GGA-PBE predicts that LiMnF3 in Pnna has a mass density of 3.31 g/cm^3 and a cohesive energy per atom of 4.35 eV/atom. GGA-PBE predicts that MnGa4 in Im-3m has a V/N of 17.6 Å^3/atom.